{"compound": "C6Br4O6Ru2", "space_group": "C2/m, No. 12", "method": "HSE06+BSE", "lowest dipole-allowed exciton energy [eV]": 2.325}